Computed values

Ti3GeC2 (space group P63/mmc, #194), temperature: 1600 by PET-MAD, by classical dynamics at 300 K → linear thermal expansivity at room temperature by molecular dynamics using a universal machine-learned force field 8.3 10⁻⁶/K